Computed values

D022 tantalum trialuminide, substitutional Sb impurity at the Al site (site 1 of 2), 1 out of 27 | HSEsol | electronic density of states near the Fermi level (within about 0.4 eV) 0.193 states/eV per atom
CaCoRuP2 (F222) | SOGGA11 | electronic density of states near the Fermi level (within about 0.4 eV) 0.496 states/eV per atom
tetragonal SrCuBi (P4/nmm), substitutional Ba impurity at the Sr site, 25% Ba doping | OFR2 | electronic density of states near the Fermi level (within about 0.4 eV) 0.122 states/eV per atom
corundum-type V2O3 (R-3c) | BLYP | electronic density of states near the Fermi level (within about 0.4 eV) 0.765 states/eV per atom | near-E<sub>F</sub> spin polarization 72.91 % | maximum atom-resolved spin moment 1.878 μ_B; vs experimental value: ordered moment 1.2 μB (for V)